Simulation summary

With DFT-LDA, we obtain for tetragonal LaNi₂P₂ in I4/mmm a cell volume V (Z = 2) of 146.0 Å³ and a volume per atom of 14.60 Å³.

With PET-OMAD-S (machine-learned potential), we obtain for phenacite-type germanium nitride a unit-cell volume (14 atoms) of 173.1 Å³ and a volume per atom of 12.37 Å³.

Calculations on trigonal GaAl₂P₃ in P3m1 with HSE06 hybrid DFT yield a volume of the unit cell of 244.9 Å³, a number of formula units Z of 2 and a volume per atom of 20.40 Å³.

With r2SCAN meta-GGA, we obtain for tetragonal AlZr₂NbO₈ in I4̄ a unit-cell volume (24 atoms) of 255.9 Å³.

With r2SCAN meta-GGA, we obtain for monoclinic CeGd₃N₄ in P2/c a unit cell volume (Z = 2) of 249.6 Å³.

Calculations on tetragonal HfPt₅P in P4/mmm with r2SCAN meta-GGA yield a unit cell volume (Z = 1) of 110.4 Å³ and a volume per atom of 15.77 Å³.

Calculations on rhombohedral sodium yttrium fluoride in R3̄m with DFT (PBE) yield a cell volume (hexagonal axes, 18 atoms) of 260.9 Å³.

Calculations on rhombohedral NiNbF₆ in R3̄ with DFT (PBE) yield a volume of the unit cell (hexagonal axes, Z = 3) of 354.5 Å³.